First-principles data

At the r2SCAN meta-GGA level, trigonal lithium protactinium palladium arsenide LiPaPd2As2 (P-3m1, #164) shows a mean atoms-in-molecules (AIM) charge on Li of 0.86 e, a mean atoms-in-molecules (AIM) charge on Pa of 1.81 e, a mean atoms-in-molecules (AIM) charge on Pd of -0.50 e and a mean atoms-in-molecules (AIM) charge on As of -0.84 e.
At the r2SCAN meta-GGA level, a (10-10)-oriented surface of hexagonal zirconium iridium arsenide ZrIrAs (P63mc, #186) shows a surface energy σ of 1.80 J/m².
According to r2SCAN+rVV10, triclinic Sr2Ge3O8 (P-1, #2) has a net magnetic moment μ of 0.00 μ_B/atom.
According to r2SCAN+rVV10, P63/mmc InSe(0001) on P213 RuSi(100) has a W_sep of 0.776 J/m², a shortest distance across the interface of 2.47 Å and an interface dipole of -0.136 eV.
According to r2SCAN meta-GGA, hexagonal scandium platinum silicide Sc5Pt9Si7 (P-6, #174) has a product of resistivity and electron mean free path along the least favourable axis of 103 ×10⁻¹⁶ Ω m².
According to r2SCAN with HSE06 band edges, Si_As in orthorhombic Ca2BiO2(AsO4) (Cmc21, #36) (at the chemical potential limit most favorable to the defect) (remark: further charges may be stable) has a defect formation energy at the valence band maximum (q = 0) of 1.04 eV and a defect formation energy at the valence band maximum (q = -1) of 2.03 eV.
At the r2SCAN meta-GGA level, La3Pd12Sn (P4/mmm) shows an abs. cross section per particle volume (small sphere in water, 400–700 nm) of 12 μm²/μm³ and an abs. cross section per particle volume (small sphere in water, 700–1350 nm) of 5.2 μm²/μm³.
According to r2SCAN+U, KTl2PuF6 (P-1) has a net magnetic moment μ of 0.50 μ_B/atom.
According to r2SCAN + spin-orbit coupling, monoclinic barium calcium aluminum phosphide Ba2CaAl2P4 (C2/m, #12) has a r2SCAN band gap with spin-orbit coupling of 0.69 eV.
At the r2SCAN meta-GGA level, monoclinic strontium indium fluoride SrIn2F8 (C2/m, #12) shows a heat of formation of -3.21 eV per atom.
According to r2SCAN meta-GGA, Sc2HfAl (P4/mmm) has a volume of 21.4 A^3/atom.
At the r2SCAN with HSE06 band edges level, interstitial S in monoclinic Cu2SiS3 (Cc) (remark: further charges may be stable) shows a transition level (2-/0) above E_v of 1.85 eV and a transition level (2-/0) below E_c of 0.60 eV.
According to HSE06 hybrid DFT, Sn_Bi in hexagonal Bi2Si3O9 (P63/m, #176) has a donor level (0/+) above E_v of 1.91 eV, a donor level (0/+) below E_c of 3.17 eV, an acceptor level (-/0) above E_v of 2.30 eV and an acceptor level (-/0) below E_c of 2.79 eV.
According to r2SCAN+rVV10 shifted to the HSE06 gap, monoclinic CaSbS2I (C2/m, #12) has a calculated absorption threshold measured from the band-gap energy of 0.05 eV, a photon energy at which the direct absorption coefficient reaches 10 μm⁻¹ of 3.01 eV, a direct absorption coefficient at 589 nm of 2.5 per μm and an ideal PCE at 0.5 μm absorber thickness (direct transitions only) of 22.1 %.
At the r2SCAN meta-GGA level, orthorhombic Ba-Pd-Au compound Ba2PdAu3 (Pmm2, #25) shows a bulk modulus B of 53 GPa.
At the r2SCAN meta-GGA level, tetragonal niobium manganese phosphide NbMn4P2 (P42/mnm, #136) shows an elastic tensor component C11 of 255 GPa, an elastic tensor component C12 of 143 GPa, an elastic tensor component C13 of 73.7 GPa, an elastic tensor component C33 of 289 GPa, an elastic tensor component C44 of 91.8 GPa and an elastic tensor component C66 of 125 GPa.
At the r2SCAN+rVV10 level, orthorhombic BaAu2GeS4 (I222, #23) shows an EFG V_zz (S) of -12.5 ×10²¹ V/m², an asymmetry parameter of the electric field gradient at S of 0.88, a magnitude of e²qQ/h at the S site of 21.0 MHz and a maximum sulfur nuclear quadrupole resonance (NQR) frequency of 11.8 MHz.
At the r2SCAN meta-GGA level, Mg3Te2S (Cc) shows a lowest zone-center optical phonon frequency (negative if imaginary) of 47.40 1/cm, a direction-averaged optical dielectric constant of 4.699 and a directionally averaged long-wavelength refractive index of 2.168.
At the r2SCAN + spin-orbit coupling level, hole carriers in orthorhombic cesium copper oxide CsCuO (Cmcm, #63) (remark: The undoped crystal's own electrons and holes change the coefficient by 10 μV/K or more up to 10¹⁸ per cm³ at 900 K, and the second set's often at heavier doping and lower temperature too. Those values hang on the gap, and on giving electrons and holes the same relaxation time. r2SCAN usually makes a gap too narrow. HSE06 gives these bands a gap of 2.20 eV) shows an absolute Seebeck coefficient S(T = 300 K) at doping level N = 1e+18 cm⁻³ of 614 μV/K, an absolute Seebeck coefficient S(T = 300 K) at doping level N = 1e+19 cm⁻³ of 416 μV/K, an absolute Seebeck coefficient S(T = 300 K) at doping level N = 1e+20 cm⁻³ of 229 μV/K and an absolute Seebeck coefficient S(T = 300 K) at doping level N = 1e+21 cm⁻³ of 80 μV/K.
According to BLYP, monoclinic ScHOSe (P21/m, #11) has a harmonic average of the effective mass of holes over crystal directions of 0.679 mₑ.
At the DFT-LDA level, InCu3Se2 (C2/m) (remark: doubtful: it includes the strain energy of another functional's geometry) shows a heat of formation of -0.10 eV per atom.
At the PBEsol+DMFT level, orthorhombic V-Ru-Co-Ag compound VRuCoAg (Pmmm, #47) shows a long-time d-shell moment in the paramagnet (maximum over sites) of 0.962 μ_B, a largest instantaneous d-shell moment m_inst of 1.957 μ_B and a m*/m_band of 2.494.
According to HSE06 + spin-orbit coupling, HgP2 (Pna21) has an intrinsic Seebeck coefficient at 900 K of 23 μV/K.
At the r2SCAN+rVV10 level, I4/mmm Bi2O2Se(103) on C2/c SnNb2O6(11-1) shows a W_sep of 0.91 J/m², a shortest distance across the interface of 2.05 Å and an interface dipole of -0.83 eV.
According to r2SCAN meta-GGA, the (102) surface of AcTh2NbO8 (I-42m) has a surface energy σ of 1.18 J/m².
At the HSE06 hybrid DFT level, monoclinic sodium zinc cobalt fluoride Na2ZnCoF6 (P21/c, #14) shows a largest sphere-integrated Co moment magnitude of 2.65 μ_B.
At the r2SCAN meta-GGA level, orthorhombic titanium aluminum boride Ti2AlB2 (Cmmm, #65) shows a magnitude of e²qQ/h at the Al site of 2.02 MHz, a maximum aluminum nuclear quadrupole resonance (NQR) frequency of 0.537 MHz, an EFG V_zz (B) of 0.44 ×10²¹ V/m², an asymmetry parameter of the electric field gradient at B of 0.16, a magnitude of e²qQ/h at the B site of 0.433 MHz and a maximum boron nuclear quadrupole resonance (NQR) frequency of 0.217 MHz.
According to r2SCAN meta-GGA, tetragonal barium calcium fluoride Ba3CaF8 (I4/mmm, #139) has an average Ba vibrational frequency ω_av of 112 1/cm, an average Ca vibrational frequency ω_av of 187 1/cm and an average F vibrational frequency ω_av of 227 1/cm.
According to r2SCAN meta-GGA, orthorhombic Mn-Pd-In compound MnPd3In2 (Cmmm, #65) has a mean atoms-in-molecules (AIM) charge on Mn of 0.87 e, a mean atoms-in-molecules (AIM) charge on Pd of -0.69 e and a mean atoms-in-molecules (AIM) charge on In of 0.60 e.
At the r2SCAN meta-GGA level, monoclinic strontium indium nitride Sr3In2N4 (C2/c, #15) shows a volume of 17.8 A^3/atom.
According to r2SCAN meta-GGA, monoclinic AlNbO4 has an elastic tensor component C11 of 278 GPa, an elastic tensor component C12 of 124 GPa, an elastic tensor component C13 of 155 GPa, an elastic tensor component C22 of 302 GPa, an elastic tensor component C23 of 105 GPa and an elastic tensor component C33 of 263 GPa.
According to r2SCAN meta-GGA, SrPbCdO2Br2 (Cm) has an isochoric specific heat capacity (298 K) of 0.267 kJ/(kg K).